First-principles data

* Na3 Pu1 Rh3 S8 [#166]: r²SCAN conventional cell volume (hexagonal axes, 45 atoms) 872.1 Å³, volume per atom 19.38 Å³
* Ag2 Cu1 In1 La4 [#166]: PET-MAD-S 1.6 (machine-learned potential) unit cell volume (hexagonal axes, 24 atoms) 651.3 Å³
* In1 S1 Y3 [#62]: r²SCAN+rVV10 conventional cell volume 519.0 Å³, number of formula units Z 4
* MgPd9In2 [P4/mmm]: r²SCAN unit cell volume (Z = 1) 188.6 Å³